DFT results

crystal; space group; method; result
NiHf2GeTe5; Pm; r2SCAN+rVV10; unit cell volume (18 atoms) 504.5 Å³
GeSnO4; Pmn21; PET-OMat-S+D3(BJ) (machine-learned potential); "conventional cell volume 131.8 Å³; number of formula units Z 2"